GeSb2Te4(0001) covered by Mg4Nb2O9(0001) / r2SCAN+rVV10 with HSE06 band edges / barrier height for holes going from Mg4Nb2O9 to GeSb2Te4 -0.91 eV